- RbYTe₂ (space group R-3m): PET-OMat-S (machine-learned potential) conventional cell volume (hexagonal axes) 456.1 Å³, number of atoms in the cell 12
- Pd₅AgSe (space group P4/mmm): SevenNet-0 (machine-learned potential) unit cell volume (7 atoms) 116.5 Å³
- NaCrSe2 (space group P-3m1): r²SCAN conventional cell volume (Z = 1) 83.20 Å³
- Y2GaGe2 (space group P4/mbm): r²SCAN unit-cell volume 216.9 Å³, number of formula units Z 2
- NiCu4Zn15 (space group P4/mmm): r²SCAN unit cell volume 259.8 Å³, number of atoms in the cell 20
- RuIn₂ (space group P4/mmm): r²SCAN unit cell volume 63.17 Å³, number of atoms in the cell 3
- MgCd2WO6 (space group R3): GGA-PBEsol unit cell volume (hexagonal axes, Z = 3) 347.1 Å³
- SrHF (space group P-62m): r²SCAN conventional cell volume (Z = 3) 135.4 Å³
- ZrTiC2 (space group P4/mmm): r²SCAN unit-cell volume 46.81 Å³, number of atoms in the cell 4, volume per atom 11.70 Å³
- CsLiPuS₃ (space group P2₁/m): r2SCAN+rVV10 unit cell volume 334.3 Å³, number of atoms in the cell 12
- YAg₃B (space group Pm-3m): r²SCAN cell volume V 88.99 Å³, number of atoms in the cell 5
- Ga₃B₃As₄Sb₂ (space group P3m1): GGA-PBEsol (remark: doubtful: two programs disagree under PBEsol) conventional cell volume 235.1 Å³, number of atoms in the cell 12
- Ba₂Pt₃AgZn₄ (space group P-4m2): r²SCAN volume of the unit cell (10 atoms) 211.8 Å³
- SrNiIn (space group Pnma): vdW-DF-cx cell volume 266.1 Å³, number of formula units Z 4
- BaZrSiO₅ (space group C2/c): GGA-PBEsol unit cell volume 455.2 Å³, number of atoms in the cell 32
- Mg6In2N (space group Fm-3m): GGA-PBEsol unit cell volume 686.4 Å³, number of atoms in the cell 36
- Na₇O₃(OH) (space group Cmc2₁): r2SCAN+rVV10 unit cell volume (Z = 4) 636.5 Å³, volume per atom 13.26 Å³
- Nb₂VAlN₂ (space group Imm2): PET-OMat-S (machine-learned potential) unit cell volume (Z = 2) 152.3 Å³, volume per atom 12.69 Å³
- Cu₂GaAlSeS₃ (space group P1): r²SCAN unit-cell volume (8 atoms) 153.8 Å³
- alpha-NaVO₃ (space group C2/c): MACE-MPA-0 (machine-learned potential) unit cell volume 612.3 Å³, number of atoms in the cell 40
- W₂IrCo (space group I4/mmm): MS-B86bl cell volume (Z = 2) 110.8 Å³
- CaMgGe (space group Pnma): r²SCAN volume of the unit cell (12 atoms) 277.3 Å³
- MgGaAlSeS₂Te (space group P1): HSE volume of the unit cell 178.8 Å³, number of atoms in the cell 7
- YCuS2 (space group P212121): r2SCAN+rVV10 cell volume (Z = 4) 316.2 Å³